ordered CdSe0.8Te0.2 [No. 82] by PBEsol -> unit cell volume 584.7 Å³, number of atoms in the cell 20, volume per atom 29.23 Å³
Fe2Co3Au3 [No. 99] by PBEsol -> unit cell volume (Z = 1) 106.0 Å³
FePd6Au [No. 141] by r2SCAN -> unit cell volume 480.0 Å³, number of formula units Z 4, volume per atom 15.00 Å³
NbWMo2Ge8 [Pmmm] by PBEsol -> unit cell volume (12 atoms) 181.4 Å³, volume per atom 15.12 Å³
LiSb3O8 [P2] by HSE06 -> unit cell volume 132.7 Å³, number of atoms in the cell 12, volume per atom 11.06 Å³
monoclinic KO3Cl [No. 11] by PBEsol+D3 -> unit cell volume (Z = 2) 159.1 Å³, volume per atom 15.91 Å³
HfZrS2Te2 [Pm] by PBE+D3(BJ) -> unit cell volume 151.3 Å³, number of formula units Z 1, volume per atom 25.22 Å³
Y2Ta2Rh3 [No. 166] by r2SCAN -> unit cell volume (hexagonal axes) 440.7 Å³, number of atoms in the cell 21, volume per atom 20.98 Å³